Simulation summary

According to HSE06, the O_i defect in LiNbO3-type ZnTiO3 (R3c) has a transition level above valence band (+1/0) of 1.00 eV, a transition level below conduction band (+1/0) of 3.56 eV, a transition level above valence band (0/-2) of 2.51 eV and a transition level below conduction band (0/-2) of 2.06 eV. According to r²SCAN with HSE06 band edges, the N_O defect in Sr6Al7O16F (I-42d) (at (0.04, 0.2, 0.73) on a 16e lattice site) has a transition level above valence band (+1/0) of 1.25 eV, a transition level below conduction band (+1/0) of 4.01 eV, a transition level above valence band (0/-1) of 2.75 eV and a transition level below conduction band (0/-1) of 2.51 eV. At the r²SCAN+rVV10 with HSE06 band edges level, interstitial Zn in wurtzite ZnTe (P63mc) shows a transition level above valence band (+2/+1) of 0.59 eV, a transition level below conduction band (+2/+1) of 1.75 eV, a transition level above valence band (+1/0) of 1.01 eV and a transition level below conduction band (+1/0) of 1.34 eV. According to HSE06, the V_O defect in monoclinic ZrO2 (P21/c) (at (0.43, 0.17, 0.66) on a 4e lattice site) (remark: further charges may be stable) has a transition level above valence band (+2/+1) of 3.72 eV, a transition level below conduction band (+2/+1) of 1.53 eV, a transition level above valence band (+1/0) of 4.14 eV and a transition level below conduction band (+1/0) of 1.12 eV. According to HSE06, the P_In defect in ordered In0.25Al0.75P (P-43m) has a transition level above valence band (+2/+1) of 1.33 eV, a transition level below conduction band (+2/+1) of 1.08 eV, a transition level above valence band (+1/0) of 1.65 eV, a transition level below conduction band (+1/0) of 0.76 eV, a transition level above valence band (0/-1) of 2.13 eV and a transition level below conduction band (0/-1) of 0.28 eV. At the r²SCAN with HSE06 band edges level, the Al_Cu defect in CuAlSeS (I212121) (remark: further charges may be stable) shows a transition level above valence band (+2/0) of 1.75 eV, a transition level below conduction band (+2/0) of 0.88 eV, a transition level above valence band (0/-1) of 2.52 eV and a transition level below conduction band (0/-1) of 0.10 eV. At the DD-RSH-CAM level, the O_i defect in X1-Lu2SiO5 (remark: further charges may be stable) shows a transition level above valence band (0/-2) of 3.81 eV and a transition level below conduction band (0/-2) of 4.19 eV. According to r²SCAN with HSE06 band edges, the V_F defect in SrLa2S2F4 (I4/mmm) has a transition level above valence band (+1/0) of 2.70 eV and a transition level below conduction band (+1/0) of 0.04 eV. According to HSE06, the F_Se defect in BiSe2 (C2/m) (4i site at (0.31, 0, 0.38)) has a transition level above valence band (+1/0) of 0.79 eV and a transition level below conduction band (+1/0) of 0.00 eV. According to r²SCAN with HSE06 band edges, the V_O defect in ordered Hf0.5Zr0.5O2 (P21) (Wyck. 2a, frac. coords. 0.43 0.14 0.37) (remark: further charges may be stable) has a transition level above valence band (-1/-2) of 4.98 eV and a transition level below conduction band (-1/-2) of 0.72 eV. At the HSE06 level, the H_i defect in LaSi2P6 (Cmc21) shows a transition level above valence band (+1/-1) of 1.02 eV and a transition level below conduction band (+1/-1) of 0.43 eV. According to r²SCAN+rVV10 with HSE06 band edges, the O_As defect in BaSr2As2 (P-3m1) has a transition level above valence band (+1/0) of 1.50 eV and a transition level below conduction band (+1/0) of 0.52 eV. At the HSE06 level, the B_Si defect in SiS2 (P21/c) shows a transition level above valence band (+1/0) of 0.86 eV, a transition level below conduction band (+1/0) of 3.22 eV, a transition level above valence band (0/-1) of 1.07 eV and a transition level below conduction band (0/-1) of 3.01 eV. According to r²SCAN with HSE06 band edges, the F_O defect in orthorhombic Y2W3O12 (crystallographic site 8d, x/a = 0.24, y/b = 0.18, z/c = 0.48) has a transition level above valence band (+1/0) of 4.26 eV, a transition level below conduction band (+1/0) of 1.90 eV and a transition level above valence band (0/-1) of 5.29 eV. According to HSE06, a vanadium atom occupying a Ti lattice site in brookite TiO2 (Pbca) has a transition level above valence band (+1/0) of 1.95 eV, a transition level below conduction band (+1/0) of 1.91 eV, a transition level above valence band (0/-1) of 2.80 eV and a transition level below conduction band (0/-1) of 1.07 eV. According to r²SCAN+rVV10 with HSE06 band edges, the Ge_Se defect in high-temperature GeSe2 (at (0.17, 0.02, 0.19) on a 4e lattice site) has a transition level above valence band (+2/0) of 0.42 eV, a transition level below conduction band (+2/0) of 2.02 eV, a transition level above valence band (-1/-2) of 1.79 eV and a transition level below conduction band (-1/-2) of 0.64 eV.